{"compound": "Ni2AsSe3", "space_group": "P-3m1", "method": "r2SCAN+rVV10", "energy above the convex hull [meV per atom]": 76, "E_coh [eV atom⁻¹]": 3.76, "density of states at the Fermi energy [per eV per atom]": 0.49, "bare electronic specific heat coefficient γ [mJ/(mol K²)]": 7.02, "density ρ [g/cm3]": 6.82}
{"compound": "Rh8NiLa3", "space_group": "R-3m", "method": "r²SCAN", "energy above the convex hull [meV per atom]": 31, "E_coh [eV atom⁻¹]": 5.52, "density of states at the Fermi energy [per eV per atom]": 0.90, "bare electronic specific heat coefficient γ [mJ/(mol K²)]": 25.4, "density ρ [g/cm3]": 10.12}
{"compound": "Rh4Ni3Cr", "space_group": "Pmma", "method": "r²SCAN", "energy above the convex hull [meV per atom]": 62, "E_coh [eV atom⁻¹]": 4.92, "density of states at the Fermi energy [per eV per atom]": 1.18, "bare electronic specific heat coefficient γ [mJ/(mol K²)]": 22.24, "density ρ [g/cm3]": 10.53}
{"compound": "CsDyS2", "space_group": "R-3m", "method": "r2SCAN+rVV10", "CV at 50 K [J/(mol K)]": 36.8, "CV at 100 K [J/(mol K)]": 66.8, "CV at 200 K [J/(mol K)]": 88.4, "CV at 298 K [J/(mol K)]": 94.4, "CV at 600 K [J/(mol K)]": 98.4, "CV at 1000 K [J/(mol K)]": 99.2}
{"compound": "BiInPd5", "space_group": "P4/mmm", "method": "r²SCAN", "energy above the convex hull [meV per atom]": 14, "E_coh [eV atom⁻¹]": 3.99, "density of states at the Fermi energy [per eV per atom]": 0.20, "bare electronic specific heat coefficient γ [mJ/(mol K²)]": 3.22, "density ρ [g/cm3]": 11.33, "formation energy with SOC [eV atom⁻¹]": -0.370}
{"compound": "Ti3Si", "space_group": "I4/mmm", "method": "r²SCAN", "energy above the convex hull [meV per atom]": 100, "E_coh [eV atom⁻¹]": 5.12, "density of states at the Fermi energy [per eV per atom]": 0.72, "bare electronic specific heat coefficient γ [mJ/(mol K²)]": 6.80, "density ρ [g/cm3]": 4.56}
{"compound": "Ir2NiGe3", "space_group": "R-3c", "method": "r²SCAN", "energy above the convex hull [meV per atom]": 45, "E_coh [eV atom⁻¹]": 5.38, "density of states at the Fermi energy [per eV per atom]": 0.39, "bare electronic specific heat coefficient γ [mJ/(mol K²)]": 5.46, "density ρ [g/cm3]": 11.76, "formation energy with SOC [eV atom⁻¹]": -0.280}
{"compound": "C15 Laves phase Pd2Ba", "method": "r²SCAN", "energy above the convex hull [meV per atom]": 0.0, "E_coh [eV atom⁻¹]": 4.06, "density of states at the Fermi energy [per eV per atom]": 0.19, "bare electronic specific heat coefficient γ [mJ/(mol K²)]": 1.32, "density ρ [g/cm3]": 9.04}
{"compound": "Sr2Ga7Sn", "space_group": "P-4m2", "method": "r²SCAN", "energy above the convex hull [meV per atom]": 39, "E_coh [eV atom⁻¹]": 3.10, "density of states at the Fermi energy [per eV per atom]": 0.25, "bare electronic specific heat coefficient γ [mJ/(mol K²)]": 5.9, "density ρ [g/cm3]": 5.82, "formation energy with SOC [eV atom⁻¹]": -0.425}
{"compound": "A15 Nb3Te", "method": "r2SCAN, harmonic, at constant volume", "r²SCAN-calculated harmonic lattice heat capacity Cv at 298 K [J/(mol K)]": 94.0}
{"compound": "MnGaSn", "space_group": "I4/mmm", "method": "r²SCAN", "CV at 50 K [J/(mol K)]": 28.2, "CV at 100 K [J/(mol K)]": 54.6, "CV at 200 K [J/(mol K)]": 68.7, "CV at 298 K [J/(mol K)]": 72.0, "CV at 600 K [J/(mol K)]": 74.1, "CV at 1000 K [J/(mol K)]": 74.7}
{"compound": "Fe2MoAl", "space_group": "Fm-3m", "method": "r²SCAN", "energy above the convex hull [meV per atom]": 99, "E_coh [eV atom⁻¹]": 4.75, "density of states at the Fermi energy [per eV per atom]": 0.54, "bare electronic specific heat coefficient γ [mJ/(mol K²)]": 5.08, "density ρ [g/cm3]": 7.51}
{"compound": "VMgO2", "space_group": "R-3m", "method": "harmonic phonons (r2SCAN, with PBEsol+U's Born charges)", "frequency of the most unstable phonon mode from r2SCAN (negative, or 0 if all modes are stable) [cm-1]": 0, "maximum phonon frequency (r2SCAN) [cm-1]": 680, "first moment of the normalized r2SCAN phonon density of states [cm-1]": 376, "ratio of upper to lower edge energy of the lowest-energy phonon gap with the r2SCAN meta-GGA (taken as 1 if gapless)": 1, "phonon zero-point energy computed with the r2SCAN functional [meV per atom]": 69.9, "lattice vibrational entropy (r2SCAN, T = 298 K) [J/(mol K)]": 60.4}
{"compound": "MoZn", "space_group": "P21/m", "method": "r²SCAN", "energy above the convex hull [meV per atom]": 98, "E_coh [eV atom⁻¹]": 3.51, "density of states at the Fermi energy [per eV per atom]": 0.40, "bare electronic specific heat coefficient γ [mJ/(mol K²)]": 1.88, "density ρ [g/cm3]": 9.10}
{"compound": "Ni2In3:Cu (3 Cu_Ni per 8 Ni sites)", "method": "r²SCAN", "excess volume relative to the pure elements [%]": -10.1, "formation enthalpy [eV/atom]": -0.155, "energy relative to competing phases [eV/atom]": 0.0016}
{"compound": "CoCu", "space_group": "R-3m", "method": "PBEsol+DMFT", "electronic specific heat coefficient [mJ/(mol K²)]": 18.454}